Computed values

Sr5Se2S2Te (Cm, monoclinic); AM05 (remark: doubtful: it includes the strain energy of another functional's geometry); excess enthalpy over a mechanical mixture of I4/m Sr5Se4Te and I4/m Sr5S4Te: 4.029 meV per atom